FeO (Fm-3m) by PET-OMATPES (a learned potential that was trained on r2SCAN), at its own relaxed structure and not DFT's => unit-cell volume 77.44 Å³, number of atoms in the cell 8, volume per atom 9.680 Å³
orthorhombic zinc tin nitride (Pna21) by r2SCAN+rVV10 => cell volume V 213.6 Å³, number of atoms in the cell 16